{"formula": "HgPb", "sg": "P63/mmc", "xc": "DFT (r2SCAN)", "shear modulus [GPa]": 4, "Young's modulus [GPa]": 12}
{"formula": "CuCrSnTe4", "sg": "Imma", "xc": "r2SCAN+rVV10", "nearest neighbours (Cu–Te) [Å]": 2.57, "nearest neighbours (Cr–Te) [Å]": 2.74, "nearest neighbours (Sn–Te) [Å]": 2.92}
{"formula": "Ga2Ni2Zr", "sg": "P4/nmm", "xc": "DFT (r2SCAN)", "states at the Fermi level per eV per atom of its element (Zr 4d)": 1.10, "states at the Fermi level per eV per atom of its element (Ni 3d)": 0.54, "states at the Fermi level per eV per atom of its element (Ga 4s)": 0.022, "states at the Fermi level per eV per atom of its element (Ga 4p)": 0.29}
{"formula": "PdCrO4", "sg": "I41md", "case": "(110) surface, 6.7 Å film", "xc": "hybrid DFT (HSE06)", "largest spin moment on one atom [μB]": 1.751}
{"formula": "nickel digermanide (NiGe2)", "sg": "Fm-3m", "case": "neutral carbon interstitial, 24-atom supercell, Ni-rich conditions", "xc": "DFT (PBEsol)", "formation energy [eV]": 4.1}
{"formula": "Mn6Ge2P", "sg": "P-62m", "xc": "DFT (r2SCAN)", "formation energy [eV/atom]": -0.3}
{"formula": "Sr3O5C", "sg": "I4/mcm", "case": "barium incorporated on the strontium sublattice, Wyckoff position 4a (0, 0, 0.25)", "xc": "DD-RSH-CAM", "transition level above valence band (0/-1) [eV]": 7.73, "transition level below conduction band (0/-1) [eV]": 0.64, "transition level above valence band (-1/-2) [eV]": 7.89, "transition level below conduction band (-1/-2) [eV]": 0.48}
{"formula": "FeMnNpU", "sg": "F-43m", "xc": "DFT (r2SCAN)", "plasma frequency [eV]": 2.40, "rms Fermi velocity [×10⁵ m/s]": 1.85, "resistivity times mean free path [×10⁻¹⁶ Ω m²]": 17.7, "spin polarisation of current [%]": 94}
{"formula": "Mo2Ni", "sg": "I4/mmm", "xc": "DFT (r2SCAN)", "interband ε2 (3 eV)": 31, "interband ε2 (5 eV)": 13}
{"formula": "PdMgLaGe2", "sg": "I-4m2", "xc": "DFT (r2SCAN)", "electrons per atom (filled shells, Ge 4s)": 1.4, "band centre from the Fermi level (filled shells, Ge 4s) [eV]": -8.90, "electrons per atom (filled shells, Ge 4p)": 3.2, "band centre from the Fermi level (filled shells, Ge 4p) [eV]": -2.84}
{"formula": "GaAg2La2", "sg": "C2/m", "xc": "DFT (r2SCAN)", "field gradient Vzz (Ga) [×10²¹ V/m²]": 3.63, "field gradient's asymmetry (Ga)": 0.65, "quadrupole coupling size (Ga) [MHz]": 15.0, "highest NQR line (Ga) [MHz]": 8.00}
{"formula": "LuSbCl6", "sg": "C2", "xc": "MACE-MPA-0+D3(BJ) (machine-learned potential)", "volume [Å³/atom]": 30}
{"formula": "Bi2Pb4NaKSe4S4", "sg": "P2/m", "xc": "DFT (r2SCAN)", "formation energy [eV/atom]": -0.8}
{"formula": "C17H12ClN3O5", "sg": "P-1", "xc": "r2SCAN+rVV10", "energy above hull [meV/atom]": 397, "cohesive energy [eV/atom]": 5.11, "density [g/cm³]": 1.60}
{"formula": "LiKS", "sg": "P4/nmm", "case": "absolute temperature 600 K", "xc": "DFT (r2SCAN)", "cubic forces at classical thermal displacements percent of harmonic": 29, "four phonon percent of heat carrying phonons scattering": 16, "tunnelling percent of conductivity": 12}
{"formula": "3R-tantalum(IV) sulfide", "sg": "R3m", "case": "(0001) biaxial strain, ε = +1%", "xc": "rev-vdW-DF2", "density of states within about 0.2 eV of the Fermi level [states/eV per atom]": 0.807, "mean Fermi velocity [10⁵ m/s]": 2.526, "energy relative to the unstrained cell [meV/atom]": 2.994, "mean in-plane stress, positive in tension [GPa]": 2.527}